Calculated properties

r2SCAN+rVV10 with HSE06 band edges predicts that a cubic Au(110)/cubic PbF2(110) stack (remark: this method failed a lab check: a barrier's change between two metals on one substrate) has an n-type barrier height of 2.15 eV and a p-type barrier height of 3.28 eV.
r2SCAN+rVV10 with HSE06 band edges predicts that the Tl(0001)/TiO2(101) (anatase structure) interface has an n-type barrier height of 0.186 eV.
r2SCAN with HSE06 band edges predicts that Ta2Ni in contact with GaN(0001) (remark: this method failed its lab check) has an n-type barrier height of 0.92 eV and a p-type barrier height of 2.23 eV.
r2SCAN with HSE06 band edges gives TaSi2 on Ga2AsP(110) (remark: this method failed a lab check: a barrier's change between two contacts on one III–V crystal; this method failed a lab check: a barrier's change between two nitrides or other such compounds on Si or Ge) an n-type barrier height of 1.07 eV and a p-type barrier height of 0.74 eV.
r2SCAN+rVV10 with HSE06 band edges predicts that a cubic Pt(110)/orthorhombic Rb2ZnCl4(001) stack (remark: this method failed a lab check: a barrier's change between two metals on one substrate) has an n-type barrier height of 2.22 eV and a p-type barrier height of 3.74 eV.
r2SCAN+rVV10 with HSE06 band edges gives an orthorhombic Ni2Si(001)/monoclinic SrBi2O4(100) stack (remark: this method failed a lab check: a barrier's change between two metals on one substrate) an n-type barrier height of 0.505 eV and a p-type barrier height of 3.03 eV.
r2SCAN with HSE06 band edges gives NbZn3 in contact with AlN(0001) (remark: this method failed its lab check) an n-type barrier height of 2.32 eV and a p-type barrier height of 3.29 eV.
r2SCAN+rVV10 with HSE06 band edges predicts that WSSe monolayer (Se side down) in contact with Nb(110) (remark: this method failed a lab check: a barrier's change between two contacts, against spectra) has an n-type barrier height of 0.877 eV and a p-type barrier height of 1.053 eV.
r2SCAN with hybrid band edges gives the amorphous Ta0.9Ca0.1O2.35/SiGe3 interface (remark: a learned potential made the glass; this method failed its lab check) a conduction band offset Ec(Ta0.9Ca0.1O2.35) − Ec(SiGe3) of 1.217 eV and a valence band offset Ev(SiGe3) − Ev(Ta0.9Ca0.1O2.35) of 3.693 eV.
r2SCAN with HSE06 band edges gives Zr2Si in contact with Si(111), with interfacial Sn (remark: this method failed its lab check) an n-type barrier height of 0.53 eV and a p-type barrier height of 0.59 eV.
r2SCAN+rVV10 with HSE06 band edges predicts that a hexagonal CoSn(20-21)/cubic MgTe2(100) stack (remark: this method failed a lab check: a barrier's change between two metals on one substrate) has an n-type barrier height of 0.89 eV and a p-type barrier height of 0.85 eV.
r2SCAN+rVV10 with HSE06 band edges gives a cubic CoSi2(111)/tetragonal HfSiO4(101) stack (remark: this method failed a lab check: a barrier's change between two metals on one substrate) an n-type barrier height of 3.87 eV and a p-type barrier height of 3.42 eV.
r2SCAN+rVV10 with HSE06 band edges gives the Ni(111)/BaO-terminated BaZrO3(001) (cubic perovskite type) interface an n-type barrier height of 1.83 eV.
r2SCAN with HSE06 band edges gives Au on AlGaSb2(001) (remark: this method failed a lab check: a barrier's change between two contacts on one III–V crystal; this method failed a lab check: a barrier's change between two nitrides or other such compounds on Si or Ge) an n-type barrier height of 0.540 eV and a p-type barrier height of 0.308 eV.
r2SCAN+rVV10 with HSE06 band edges predicts that a tetragonal YSi2(001)/rhombohedral MoS2(0001) stack (remark: this method failed a lab check: a barrier's change between two metals on one substrate) has an n-type barrier height of 0.35 eV and a p-type barrier height of 1.06 eV.
r2SCAN+rVV10 with HSE06 band edges gives a hexagonal Re(10-11)/trigonal GeO2(10-10) stack, coincidence cell 4 (remark: this method failed a lab check: a barrier's change between two metals on one substrate) an n-type barrier height of 1.12 eV and a p-type barrier height of 4.32 eV.